| crystal | symmetry | system | theory | remark | result |
|---|---|---|---|---|---|
| intermetallic CaPd2Au | R-3m | - | r2SCAN meta-GGA | - | states at the Fermi level 0.39 per eV per atom |
| titanium sulfide TiS3 | P21/m | (001) facet, outermost layer 2 S, subsurface Ti, from the bulk band edges | r2SCAN+rVV10 | - | surface electron affinity 5.1 eV |
| manganese tin sulfide MnSnS4 | P2/m | +4.5% shear, axes [010] and [001] | rVV10 | - | net magnetic moment 0.5 μB/atom |
| iron vanadium oxide Fe2VO5 | C2/c | - | r2SCAN+U | - | volume 10 Å³/atom |
| Zr2TiVS8 | P-3m1 | - | SevenNet-0+D3(BJ) (machine-learned potential) | - | lowest optical phonon at the zone centre (negative if imaginary) 21.50 cm⁻¹ |
| C2Cl4N3P | Cmcm | 4 GPa | r2SCAN+D3(BJ) | - | longest distance from Cl to its first shell of neighbours 1.958 Å; change in volume -15.76 % |
| BiOS | I4/mmm | n-type conduction | r2SCAN + spin-orbit coupling | The undoped crystal's own electrons and holes change the coefficient by 10 μV/K or more up to 10¹⁸ per cm³ at 600 K and up to 10¹⁹ at 900 K, and the second set's often at heavier doping and lower temperature too. Those values hang on the gap, and on giving electrons and holes the same relaxation time. r2SCAN usually makes a gap too narrow. HSE06 gives these bands a gap of 0.92 eV | highest power factor over relaxation time (with a coefficient of at least 100 microvolt per K, 900 K) 16 ×10¹⁰ W/(m K² s) |
| amorphous HfO2 | - | Gd on Hf's site | HSE06 hybrid DFT | this method failed its lab check; a learned potential made the glass; the carrier often lies away from the defect | standard deviation over sites of the transition level above valence band (0/-1) 0.19 eV |
| Ba2Co2Ge2N | P-1 | - | r2SCAN meta-GGA | - | elastic constant (C24) 6.7 GPa; elastic constant (C25) 2.6 GPa; elastic constant (C26) -9.6 GPa; elastic constant (C34) 4.3 GPa; elastic constant (C35) 0.4 GPa; elastic constant (C36) 5.1 GPa |
| Na2PbUF8 | Pmmm | - | r2SCAN+U | - | energy above hull 35 meV/atom; density 5.93 g/cm³ |
| intermetallic V3PdAg | I4mm | - | r2SCAN meta-GGA | - | log moment slope with log volume 3.15; hydrostatic bulk modulus 138 GPa |
| zinc aluminum sulfide Zn5Al2S8 | I-4m2 | n-type conduction | HSE06 + spin-orbit coupling | - | highest power factor over relaxation time (300 K) 4.1 ×10¹⁰ W/(m K² s); highest power factor over relaxation time (600 K) 15 ×10¹⁰ W/(m K² s); highest power factor over relaxation time (900 K) 32 ×10¹⁰ W/(m K² s) |
| AlF3(0001)/In6WO12(0001) heterostructure | - | - | r2SCAN+rVV10 with HSE06 band edges | - | valence offset (film less substrate) -3.01 eV; conduction offset (film less substrate) 4.02 eV |
| strontium indium rhodium oxide Sr3InRhO6 | R-3c | at T = 600 K | r2SCAN meta-GGA | - | lattice thermal conductivity within one 100 nm grain (a) 1.9 W/(m K); lattice thermal conductivity within one 100 nm grain (b) 1.9 W/(m K); lattice thermal conductivity within one 100 nm grain (c) 3.4 W/(m K) |
| lead-tin yellow type I (SnPb2O4) | P42/mbc | at T = 300 K | r2SCAN meta-GGA | - | frequency below which heat is carried (50%) 28 cm-1; frequency below which heat is carried (90%) 237 cm-1 |
| BaCuBr4 | I-4m2 | - | r2SCAN+rVV10 | - | nearest neighbours (Cu–Br) 2.42 Å; nearest neighbours (Ba–Br) 3.28 Å |